r²SCAN predicts that HfPtSn [F-43m] has a net magnetic moment of 0.00 μB/atom.
PBE+D3(BJ) predicts that a free-standing 2D crystal of tetragonal In2SbBi [P4mm, no. 99] (number of layers: 1) (remark: doubtful) has a cleavage energy of 0.98 J/m2.
rev-vdW-DF2 gives Tl2O [R-3m] a formation energy of -0.64 eV/atom. As measured, it has a formation enthalpy of -178.7 kJ/mol (298 K).
r2SCAN+U gives monoclinic Ni3K4O7 [C2, no. 5] a net magnetic moment of 0.00 μB/atom.